Simulation summary

According to r²SCAN, Ag1 Al2 Zn5 (space group No. 55) has a formation enthalpy of 0.04 eV/atom.
According to GGA-PBEsol, Ag2 Al3 Zn3 (space group No. 155) has a formation enthalpy of -0.04 eV/atom.